Calculated properties

At the HSE06 level, Ca₂CuGa [Fm-3m] shows a cell volume per atom of 24.2 Å³/atom.